Crystal, Space group, Case, Functional, Remark, Result
amorphous Al0.25Hf0.125O0.625, -, "F substituting for O (F_O), average over sites", HSE06, this method failed its lab check; a learned potential made the glass; the carrier often lies away from the defect, donor level (0/+) above E_v 5.08 eV; donor level (0/+) below E_c 0.65 eV; transition level (-/+) above E_v 4.86 eV; transition level (-/+) below E_c 0.88 eV
K6Na3GaSb4, P63/mmc, Mn on Ga's site, r2SCAN+rVV10 with HSE06 band edges, -, donor level (0/+) above E_v 0.07 eV; donor level (0/+) below E_c 1.31 eV; acceptor level (-/0) above E_v 0.87 eV; acceptor level (-/0) below E_c 0.51 eV
Ag2SnTeS2, Imm2, Sb on Sn's site, r2SCAN+rVV10 with HSE06 band edges, -, donor level (0/+) above E_v 0.42 eV; donor level (0/+) below E_c 0.51 eV; acceptor level (-/0) above E_v 0.86 eV; acceptor level (-/0) below E_c 0.07 eV
cubic Na3AsS3, "P2_13, no. 198", "Gd substituting for Na (Gd_Na), Wyckoff site 4a, x = 0.82, y = 0.82, z = 0.82", HSE06, 4f levels left out, transition level (0/2+) above E_v 1.90 eV; transition level (0/2+) below E_c 1.53 eV